DFT results

tetragonal MoRuCo2 in P4/mmm, tetragonal by SevenNet-l3i5 (machine-learned potential) -> lowest Γ-point phonon frequency excluding acoustic modes (imaginary reported as negative) -60.37 cm^-1